Simulation summary

Crystal; Space group; Theory; Result
KMn₅Cl₁₂; P2₁/m; r2SCAN+U+rVV10; "NN Mn–Cl separation 2.39 Å; NN K–Cl separation 2.87 Å"
TiNiCuAl; F-43m; r²SCAN; "NN Ni–Al separation 2.56 Å; NN Ti–Cu separation 2.56 Å; NN Ti–Ni separation 2.56 Å"
CaZn2As2; P-3m1; r²SCAN; "NN Zn–As separation 2.51 Å; NN Ca–As separation 3.00 Å"
BaCa₂OsO₆(O₂); P1̄; r²SCAN; "nearest-neighbour spacing d(O–O) 1.50 Å; NN Os–O separation 1.83 Å; NN Ca–O separation 2.25 Å; NN Ba–O separation 2.83 Å"
V₁₂Pt₃Ga; Pmmm; r²SCAN; "nearest-neighbour spacing d(V–V) 2.34 Å; NN V–Ga separation 2.66 Å; NN V–Pt separation 2.66 Å"
Rb₂SnBr₂Cl₄; I4/mmm; r2SCAN+rVV10; "NN Sn–Cl separation 2.45 Å; NN Sn–Br separation 2.60 Å; NN Rb–Br separation 3.61 Å"
Li₂TlI₂Br; P4̄m2; r2SCAN+rVV10; "NN Li–Br separation 2.53 Å; NN Li–I separation 2.75 Å; NN Tl–I separation 3.63 Å"
ZnFeF5; P-1; r2SCAN+U; "NN Fe–F separation 1.91 Å; NN Zn–F separation 1.91 Å"